Zn3PdMgPr (R3m, #160)
functional: r2SCAN
unit cell volume (hexagonal axes, Z = 3): 327.4 Å³
volume per atom: 18.19 Å³

CuLiSi (P-62m, #189)
functional: PBE
unit cell volume (Z = 3): 126.6 Å³

Si5C (Cm, #8)
functional: HSE06
unit cell volume (12 atoms): 199.9 Å³

MnTeS2 (R-3m, #166)
functional: CHGNet 0.3.0 (machine-learned potential)
unit cell volume (hexagonal axes, 12 atoms): 231.3 Å³
volume per atom: 19.28 Å³

Cu4KP2 (Cmmm, #65)
functional: r2SCAN
unit cell volume (14 atoms): 243.9 Å³
volume per atom: 17.42 Å³

Bi2PbSn2 (I4/mmm, #139)
functional: PBEsol
unit cell volume: 307.6 Å³
number of formula units Z: 2
volume per atom: 30.76 Å³

Hf3Sc4O12 (P-1, #2)
functional: r2SCAN
unit cell volume (38 atoms): 441.2 Å³

SnGe7 (Pmm2, #25)
functional: PET-MAD-S 1.6 (machine-learned potential)
unit cell volume (16 atoms): 393.2 Å³

InY3N (Pm-3m, #221)
functional: PBEsol
unit cell volume (5 atoms): 108.0 Å³

RuMo2W (Fm-3m, #225)
functional: r2SCAN
unit cell volume (Z = 4): 245.5 Å³

Sr2PN (Cm, #8)
functional: PBEsol
unit cell volume (Z = 4): 408.7 Å³

Cu4Pt3 (R3m, #160)
functional: PET-OMat-S (machine-learned potential)
unit cell volume (hexagonal axes, 21 atoms): 287.6 Å³
volume per atom: 13.69 Å³

2H-MoSe2 (P63/mmc)
functional: revPBE
remark: it relaxed far from the starting structure
unit cell volume: 185.6 Å³
number of formula units Z: 2

FeCoF6 (P2/c, #13)
functional: r2SCAN+U
unit cell volume (Z = 4): 417.6 Å³

cubic TaC
functional: PBE
unit cell volume: 89.85 Å³
number of atoms in the cell: 8

NbB2 (R-3m)
functional: MACE-MPA-0 (machine-learned potential)
unit cell volume (hexagonal axes, 18 atoms): 179.7 Å³

SrCl2 (R-3m, #166)
functional: HSE06+D3
unit cell volume (hexagonal axes): 552.2 Å³
number of atoms in the cell: 18

Cd3CaSe2Te2 (P3m1, #156)
functional: MS0
unit cell volume: 271.9 Å³
number of atoms in the cell: 8
volume per atom: 33.99 Å³

ZnHg3MgS5 (R3m, #160)
functional: HSE06
unit cell volume (hexagonal axes): 722.4 Å³
number of atoms in the cell: 30

Cu2NbTi3 (P4/mmm, #123)
functional: PET-OMat-S (machine-learned potential)
unit cell volume (Z = 1): 93.59 Å³
volume per atom: 15.60 Å³

VNbCN (P-3m1, #164)
functional: r2SCAN
unit cell volume: 79.60 Å³
number of formula units Z: 2

GaTiLaGe2 (I-4m2, #119)
functional: PBEsol
unit cell volume (10 atoms): 196.7 Å³
volume per atom: 19.67 Å³

CrNpO6 (P42/m)
functional: r2SCAN+U
unit cell volume (16 atoms): 278.7 Å³

Ag3PO4 (P-43n)
functional: r2SCAN
unit cell volume (16 atoms): 218.1 Å³